compound, space group, system, functional, calculated band gap [eV], observed
Cd2Pb6SSe6Te, "I4mm, No. 107", -, hybrid DFT (HSE06), 0.3, -
Ge2K2O7Pb2 (10-10), "P-3, No. 147", slab thickness = 10.0 Å, hybrid DFT (HSE06), 3.6, -
Ga3MnTi6, "P21/m, No. 11", -, DFT (r2SCAN), 0.0, -
discandium carbide (Sc2C), "P-3m1, No. 164", -, HISS, 0.0, -
ordered MnSe1.5S0.5, "Pm, No. 6", -, hybrid DFT (HSE06), 0.0, -
zinc-blende ZnS, F-43m, -, hybrid DFT (HSE06), 3.3, "band gap = 3.6 eV (β, 0 K)"
montroydite (mercury(II) oxide), -, biaxially strained by -1% in the (001) plane, r²SCAN+D3(BJ), 1.5, unstrained HgO (Pnma): band gap = 2.2 eV
Ga3Pt5, "Pbam, No. 55", under uniaxial strain of -1% in the [001] direction, hybrid DFT (HSE06), 0.0, -
LaAuSe2, C2/m, -1% biaxial strain in the (001) plane, hybrid DFT (HSE06), 1.8, -
CeCl4H2U, "P-6m2, No. 187", -, hybrid DFT (HSE06), 2.5, -
Mg5Sn2, "P42/mnm, No. 136", -, r²SCAN+rVV10, 0.0, -
AlHf5, "Cmmm, No. 65", -, hybrid DFT (HSE06), 0.0, -
CaCdHP, "R-3m, No. 166", using the CaZnPH cell parameters, AM05, 0.3, -
Cd2STe2Zn, "Imm2, No. 44", -, DFT-PBEsol, 0.5, -
HgGaCl4, P-1, at 2 GPa, HSE06+D3, 3.8, -
Pa3Rh3Sb4, "R3m, No. 160", -, hybrid DFT (HSE06), 0.3, -